DFT results

[r2SCAN+rVV10] As2 Hg1 K4 (No. 166), (10-14) facet, outermost layer K, subsurface As: filled surface states above valence top = 0.17 eV, tensile surface stress averaged over directions = 0.3 N/m